DFT results

crystal; symmetry; theory; remark; result
CuAu-ordered Ga0.5Al0.5As; -; G0W0@r²SCAN (with r²SCAN's spin-orbit coupling added); -; "calculated least direct gap by G0W0 with spin-orbit coupling 2.04 eV; calculated excess of the least direct gap over the band gap by G0W0 with spin-orbit coupling 0.06 eV"
Pd3P2Se6S2; P-3m1; r²SCAN+rVV10 shifted to the HSE06 gap; -; "refractive index at 589 nm (across c) 3.09; refractive index at 589 nm (along c) 3.22"
vacancy-ordered double perovskite Cs2PtBr6; -; r²SCAN with spin–orbit coupling; The undoped crystal's own electrons and holes change the coefficient by 10 μV/K or more up to 10¹⁸ per cm³ at 900 K, and the second set's often at heavier doping and lower temperature too. Those values hang on the gap, and on giving electrons and holes the same relaxation time. r2SCAN usually makes a gap too narrow. HSE06 gives these bands a gap of 2.20 eV; undoped conductivity over relaxation time (900 K) 0.0028 ×10¹⁸ per Ω m s
La2ZnO4; Pnma; HSEsol; -; volume 16.8 Å³ per atom